DFT results

formula; symmetry; theory; result
Mn2TaTe6; C2/m; r2SCAN+rVV10; density of states at the Fermi level 0.39 per eV per atom
Hf3C2Sb; P63/mmc; r2SCAN; magnetic moment 0.00 μ_B/atom